First-principles data

At the DFT (PBEsol) level, orthorhombic Al4As3Sb (space group Pmm2) shows an average volume per atom of 24.4 A^3/atom.